Crystal; Space group; Functional; Atomic volume [Å^3/atom]
Y3Zn2In4; C2/m, monoclinic; DFT (r2SCAN); 23.4
ScMo5; C2/m, monoclinic; DFT-PBEsol; 15.9
PdCu4Sb; F-43m, cubic; DFT-PBEsol; 13.6
Ti4VMoC3N3; P63/mmc, hexagonal; DFT (r2SCAN); 9.7